Calculated properties

According to r²SCAN, the barium thulium plutonium oxide BaTmPuO6 (P-31c) has an electron effective mass of 20.00 m_e.